Simulation summary

1. Cu2ZnF8 (P2_1/c): r²SCAN hole effective mass along the b axis 1.7 m_0, effective mass of holes at 17° to the a-axis 28 m_0
2. Ba3In2O4S2 (I4/mmm): r²SCAN mh* (ab plane) 0.65 m_0